Computed values

Task: estimate the DFT (r2SCAN) result for ordered Zn0.25Hg0.75S (Amm2).
Answer: mean interatomic distance between mercury and its 4 nearest neighbouring atoms 2.562 Å